Simulation summary

The (101) surface plane of Hf3Ge2As4 (No. 62) was studied in DFT-r2SCAN (remark: on (101), next to As and Hf), where its ΔE‡_diss from H2(g) (r²SCAN) equals 0.13 eV, its r²SCAN barrier height ΔE‡ for dissociating adsorbed H2 equals 0.37 eV, its ETS(H2 dissociation, r²SCAN) equals 0.13 eV and its final-state energy for H2 dissociation onto adjacent sites (r2SCAN) equals -0.24 eV.